With HSE06, we obtain for a K_Ba center in Ba2 O5 Y2 in C2/m, No. 12 (remark: further charges may be stable) a transition level ε(+/-) measured from the VBM of 0.65 eV and a transition level ε(+/-) measured down from the CBM of 3.70 eV.

Calculations on p-type conduction in Ca2 F6 Zn1 in P2₁/c, No. 14 with HSE06+SOC (remark: The holes are so heavy that they may hop rather than move in bands, which the calculation assumes) yield a thermopower S with 1e+18 carriers/cm³ at 900 K of 885 uV/K, a thermopower S with 1e+19 carriers/cm³ at 900 K of 686 uV/K, a thermopower S with 1e+20 carriers/cm³ at 900 K of 488 uV/K and a thermopower S with 1e+21 carriers/cm³ at 900 K of 290 uV/K.

Calculations on AgZnScF6 in P-31c with r2SCAN yield a bulk-to-shear modulus ratio of 3.46, a vl of 4.07 km/s, a vt of 1.86 km/s, a vm of 2.10 km/s, a Debye temp. of 257 K and an amorphous limit of the lattice thermal conductivity of 0.74 W/mK.

With r2SCAN, we obtain for La1 O12 Sb5 in R3̄m, No. 166 an energy above the hull (EAH) of 0.0 meV per atom, a cohesive energy of 4.70 eV/atom, a calculated density of 6.12 g cm⁻³ and an E_form (SOC) of -1.869 eV/atom.

With r2SCAN+rVV10, we obtain for NaCl-type YBi a dNN(Y–Bi) of 3.15 Å.

Calculations on Cd3 F10 Tl4 in I4/mmm, No. 139 with r2SCAN yield a F 2p orbital occupancy per atom of 5.7 and an occupied F 2p band centre relative to the VBM of -2.23 eV.

Calculations on P3 Sr1 in C2/m, No. 12 with HSE06 with spin-orbit coupling where it matters, over all directions yield an electron effective mass m* of 0.40 m_e.

Calculations on Ba3 Ir4 Zn4 in I4̄3m, No. 217 with r2SCAN yield a real relative permittivity (n² − k²) at 633 nm of -7.9 and an imaginary part of the dielectric function at 633 nm of 19.

With PET-OMAD-S (machine-learned potential), we obtain for B1 N3 Ti4 in Pm3̄m, No. 221 (lattice parameters set to Hf₄BN₃ values) a frequency of the lowest Γ-point optical mode (negative values denote imaginary frequencies) of -68.09 cm^-1.

Calculations on Ga1 Mg1 Pd1 Y1 in F4̄3m, No. 216 with r2SCAN yield an interband part of Im ε(ω) at a photon energy of 0.5 eV of 45, an interband part of Im ε(ω) at a photon energy of 0.75 eV of 41, an interband part of Im ε(ω) at a photon energy of 1 eV of 28, an interband part of Im ε(ω) at a photon energy of 1.25 eV of 21, an interband part of Im ε(ω) at a photon energy of 1.5 eV of 13 and an interband part of Im ε(ω) at a photon energy of 2 eV of 6.9.

Calculations on Cu2 F1 O4 P1 in C2/c, No. 15 (at 300 kelvin) with r2SCAN yield a phonon thermal conductivity (κph) of 1.4 W/mK, a lattice contribution to thermal conductivity in the isotopically pure limit of 1.4 W/mK, a lattice thermal conductivity κL for 100 nm grains of 1.4 W/mK, a lattice component of thermal diffusivity of 0.52 mm²/s and a volumetric heat capacity at constant volume of 2.76 MJ/(m³ K).

With r2SCAN+SOC, we obtain for FeRuIr2 in P4/mmm a local orbital moment on Fe for spin quantisation along the c axis of 0.070 μB and a m_orb(Fe) for M ∥ a of 0.102 μB.